compound	space group	theory	remark	result
Sc6Co5Pt	Cmmm	r2SCAN	-	11 component of the elastic stiffness tensor in Voigt notation 196 GPa; 12 component of the elastic stiffness tensor in Voigt notation 66.0 GPa; 13 component of the elastic stiffness tensor in Voigt notation 63.0 GPa; 22 component of the elastic stiffness tensor in Voigt notation 195 GPa; 23 component of the elastic stiffness tensor in Voigt notation 62.4 GPa; 33 component of the elastic stiffness tensor in Voigt notation 201 GPa
Ca3Al2Ge4	C2/m	r2SCAN	-	44 component of the elastic stiffness tensor in Voigt notation 37.5 GPa; 55 component of the elastic stiffness tensor in Voigt notation 37.1 GPa; 66 component of the elastic stiffness tensor in Voigt notation 24.1 GPa; 15 component of the elastic stiffness tensor in Voigt notation 7.7 GPa; 25 component of the elastic stiffness tensor in Voigt notation -6.4 GPa; 35 component of the elastic stiffness tensor in Voigt notation 7.2 GPa
LaYPd5Ga2	P4/mmm	r2SCAN	-	11 component of the elastic stiffness tensor in Voigt notation 144 GPa; 12 component of the elastic stiffness tensor in Voigt notation 89.8 GPa; 13 component of the elastic stiffness tensor in Voigt notation 98.9 GPa; 33 component of the elastic stiffness tensor in Voigt notation 162 GPa; 44 component of the elastic stiffness tensor in Voigt notation 46.0 GPa; 66 component of the elastic stiffness tensor in Voigt notation 33.3 GPa
Ba5Cr3O13	P21	r2SCAN+U	-	44 component of the elastic stiffness tensor in Voigt notation 21.6 GPa; 55 component of the elastic stiffness tensor in Voigt notation 25.0 GPa; 66 component of the elastic stiffness tensor in Voigt notation 21.9 GPa; 15 component of the elastic stiffness tensor in Voigt notation -0.9 GPa; 25 component of the elastic stiffness tensor in Voigt notation 0.2 GPa; 35 component of the elastic stiffness tensor in Voigt notation -0.5 GPa
Y6BiSb3Se2	C2/m	r2SCAN+rVV10	-	46 component of the elastic stiffness tensor in Voigt notation -10.0 GPa
Ca2Pd6P	C2/m	r2SCAN	-	46 component of the elastic stiffness tensor in Voigt notation -4.2 GPa
C8H2I3NO4Pb	P3_1	r2SCAN+rVV10	-	15 component of the elastic stiffness tensor in Voigt notation -1.5 GPa
CaLa6Mg5	Cmmm	r2SCAN	-	11 component of the elastic stiffness tensor in Voigt notation 69.0 GPa; 12 component of the elastic stiffness tensor in Voigt notation 1.2 GPa; 13 component of the elastic stiffness tensor in Voigt notation 25.9 GPa; 22 component of the elastic stiffness tensor in Voigt notation 66.1 GPa; 23 component of the elastic stiffness tensor in Voigt notation 27.7 GPa; 33 component of the elastic stiffness tensor in Voigt notation 39.6 GPa
Fe3Ni12Ge	P4/mmm	r2SCAN	-	11 component of the elastic stiffness tensor in Voigt notation 300 GPa; 12 component of the elastic stiffness tensor in Voigt notation 168 GPa; 13 component of the elastic stiffness tensor in Voigt notation 167 GPa; 33 component of the elastic stiffness tensor in Voigt notation 296 GPa; 44 component of the elastic stiffness tensor in Voigt notation 138 GPa; 66 component of the elastic stiffness tensor in Voigt notation 140 GPa
BiPt3O8	P6_3mc	r2SCAN	-	11 component of the elastic stiffness tensor in Voigt notation 233 GPa; 12 component of the elastic stiffness tensor in Voigt notation 118 GPa; 13 component of the elastic stiffness tensor in Voigt notation 71.7 GPa; 33 component of the elastic stiffness tensor in Voigt notation 80.3 GPa; 44 component of the elastic stiffness tensor in Voigt notation 32.8 GPa
BaMg3In2	C2/m	r2SCAN	-	44 component of the elastic stiffness tensor in Voigt notation 21.8 GPa; 55 component of the elastic stiffness tensor in Voigt notation 25.0 GPa; 66 component of the elastic stiffness tensor in Voigt notation 28.4 GPa; 15 component of the elastic stiffness tensor in Voigt notation -8.1 GPa; 25 component of the elastic stiffness tensor in Voigt notation 1.1 GPa; 35 component of the elastic stiffness tensor in Voigt notation 3.7 GPa
Ba4SrCa4	I4/mmm	r2SCAN	-	11 component of the elastic stiffness tensor in Voigt notation 24.1 GPa; 12 component of the elastic stiffness tensor in Voigt notation -0.9 GPa; 13 component of the elastic stiffness tensor in Voigt notation 9.4 GPa; 33 component of the elastic stiffness tensor in Voigt notation 15.3 GPa; 44 component of the elastic stiffness tensor in Voigt notation 10.4 GPa; 66 component of the elastic stiffness tensor in Voigt notation 1.2 GPa
TmNi4In	F-43m	r2SCAN	-	11 component of the elastic stiffness tensor in Voigt notation 221 GPa; 12 component of the elastic stiffness tensor in Voigt notation 121 GPa; 44 component of the elastic stiffness tensor in Voigt notation 74.2 GPa
CaSn3S4	Pm	r2SCAN+rVV10 and r2SCAN	-	46 component of the elastic stiffness tensor in Voigt notation 0.2 GPa
Y2AgSe	Cmcm	r2SCAN	-	44 component of the elastic stiffness tensor in Voigt notation 36.3 GPa; 55 component of the elastic stiffness tensor in Voigt notation 58.1 GPa; 66 component of the elastic stiffness tensor in Voigt notation 17.7 GPa
Y2NiSi3	P6/mmm	r2SCAN	-	11 component of the elastic stiffness tensor in Voigt notation 263 GPa; 12 component of the elastic stiffness tensor in Voigt notation 76.2 GPa; 13 component of the elastic stiffness tensor in Voigt notation 47.4 GPa; 33 component of the elastic stiffness tensor in Voigt notation 167 GPa; 44 component of the elastic stiffness tensor in Voigt notation 71.2 GPa
Mg2AgGa2	P4/mbm	r2SCAN	-	11 component of the elastic stiffness tensor in Voigt notation 120 GPa; 12 component of the elastic stiffness tensor in Voigt notation 56.5 GPa; 13 component of the elastic stiffness tensor in Voigt notation 34.7 GPa; 33 component of the elastic stiffness tensor in Voigt notation 100 GPa; 44 component of the elastic stiffness tensor in Voigt notation 17.9 GPa; 66 component of the elastic stiffness tensor in Voigt notation 35.8 GPa
Ba4Te3Se	Pmmm	r2SCAN+rVV10	-	44 component of the elastic stiffness tensor in Voigt notation 12.6 GPa; 55 component of the elastic stiffness tensor in Voigt notation 36.4 GPa; 66 component of the elastic stiffness tensor in Voigt notation 12.6 GPa
Ba4PtAg2	C2/m	r2SCAN	-	11 component of the elastic stiffness tensor in Voigt notation 40.2 GPa; 12 component of the elastic stiffness tensor in Voigt notation 17.5 GPa; 13 component of the elastic stiffness tensor in Voigt notation 15.1 GPa; 22 component of the elastic stiffness tensor in Voigt notation 39.2 GPa; 23 component of the elastic stiffness tensor in Voigt notation 15.4 GPa; 33 component of the elastic stiffness tensor in Voigt notation 21.1 GPa
Co2Pd3	R-3m	r2SCAN	-	11 component of the elastic stiffness tensor in Voigt notation 285 GPa; 12 component of the elastic stiffness tensor in Voigt notation 130 GPa; 13 component of the elastic stiffness tensor in Voigt notation 111 GPa; 33 component of the elastic stiffness tensor in Voigt notation 307 GPa; 44 component of the elastic stiffness tensor in Voigt notation 58.6 GPa; 14 component of the elastic stiffness tensor in Voigt notation -25.0 GPa
YB12H12	C2/c	r2SCAN	elastically unstable	46 component of the elastic stiffness tensor in Voigt notation -0.8 GPa
La2Ni6Al	P-3m1	r2SCAN	-	11 component of the elastic stiffness tensor in Voigt notation 173 GPa; 12 component of the elastic stiffness tensor in Voigt notation 84.0 GPa; 13 component of the elastic stiffness tensor in Voigt notation 73.8 GPa; 33 component of the elastic stiffness tensor in Voigt notation 173 GPa; 44 component of the elastic stiffness tensor in Voigt notation 35.9 GPa; 14 component of the elastic stiffness tensor in Voigt notation 9.9 GPa
Ag2CuFeO4	P2/m	r2SCAN+U	-	11 component of the elastic stiffness tensor in Voigt notation 217 GPa; 12 component of the elastic stiffness tensor in Voigt notation 82.1 GPa; 13 component of the elastic stiffness tensor in Voigt notation 96.0 GPa; 22 component of the elastic stiffness tensor in Voigt notation 221 GPa; 23 component of the elastic stiffness tensor in Voigt notation 95.4 GPa; 33 component of the elastic stiffness tensor in Voigt notation 414 GPa
VW2Mo3	Cmmm	r2SCAN	-	11 component of the elastic stiffness tensor in Voigt notation 436 GPa; 12 component of the elastic stiffness tensor in Voigt notation 166 GPa; 13 component of the elastic stiffness tensor in Voigt notation 222 GPa; 22 component of the elastic stiffness tensor in Voigt notation 496 GPa; 23 component of the elastic stiffness tensor in Voigt notation 168 GPa; 33 component of the elastic stiffness tensor in Voigt notation 442 GPa